[r2SCAN] orthorhombic Ni5Ga3 in Cmmm: unit-cell volume = 184.2 Å³, number of formula units Z = 2
[HSE06] HgZn4Te5 in R3m: unit-cell volume (hexagonal axes) = 907.0 Å³, number of formula units Z = 3, volume per atom = 30.23 Å³
[Stillinger-Weber (force field)] rhombohedral ordered Hg0.8Zn0.2Te in R3m: unit-cell volume (hexagonal axes, 30 atoms) = 975.2 Å³, volume per atom = 32.51 Å³
[r2SCAN+rVV10] Ni2IrTe6 in C2/m: unit-cell volume (Z = 2) = 419.9 Å³
[PBE] CoNiAl2 in Cmcm: unit-cell volume = 190.2 Å³, number of formula units Z = 4
[PET-OMAD-S (machine-learned potential)] TiRuAgAl in I-4m2: unit-cell volume = 118.3 Å³, number of formula units Z = 2
[PET-OMAD-S (machine-learned potential)] tetragonal Ba2NbTiO6 in P4/mmm: unit-cell volume (Z = 1) = 131.1 Å³
[r2SCAN+U] triclinic CsFe2O4 in P-1: unit-cell volume (Z = 2) = 216.6 Å³, volume per atom = 15.47 Å³